DFT results

Compound	Symmetry	Method	Remark	Magnetic moment [μB/formula unit]
monoclinic MnFe2Ni3	C2/m	PBEsol	doubtful; another spin order may be lower	2.89